{"formula": "Hf2RuAl3", "sg": "P63/mmc", "case": "+2.4% uniaxial strain along [11-20]", "xc": "HSEsol", "density of states within about 0.4 eV of the Fermi energy [states/eV per atom]": 0.528, "elastic strain energy [meV atom⁻¹]": 5.557, "uniaxial tensile stress (negative in compression) [GPa]": 4.730}
{"formula": "Sc2TiO", "sg": "#194", "xc": "PBEsol+DMFT", "max. long-lived d moment (PM state) [μ_B]": 0.198, "largest equal-time local magnetic moment of any d shell [μ_B]": 1.679, "mass enhancement m*/m": 1.113}
{"formula": "ZrPdCuIn", "sg": "F-43m", "xc": "r2SCAN meta-GGA", "volume-specific absorption cross-section σ_abs/V of a small sphere in H₂O (400–700 nm) [μm²/μm³]": 15, "volume-specific absorption cross-section σ_abs/V of a small sphere in H₂O (700–1350 nm) [μm²/μm³]": 5.5}
{"formula": "lanthanum monoxide", "sg": "#164", "xc": "r2SCAN meta-GGA", "heat of formation [eV per atom]": -3.03}
{"formula": "Co4Pt5Cu (101)", "sg": "#123", "case": "10.6 Å thick film", "xc": "r2SCAN meta-GGA", "average nearest-neighbour interatomic distance [Å]": 2.527, "film thickness t from the outermost nuclear positions [Å]": 9.828, "minimum atomic pair distance r_min [Å]": 2.357}
{"formula": "LaCuGa2", "sg": "Cmcm", "xc": "r2SCAN meta-GGA", "gallium 4s occupation number per atom": 1.1, "Ga 4s-band center vs. EF (occupied states) [eV]": -6.45, "gallium 4p occupation number per atom": 2.1, "Ga 4p-band center vs. EF (occupied states) [eV]": -2.69}
{"formula": "Li2BiSbS4", "sg": "#10", "xc": "SevenNet-0 (machine-learned potential)", "lowest optical phonon frequency at Γ (imaginary shown as negative) [cm^-1]": -78.73}
{"formula": "PbGe3S4", "sg": "#47", "xc": "GGA-PBEsol", "density of states within about 0.2 eV of the Fermi energy [states/eV per atom]": 0.018}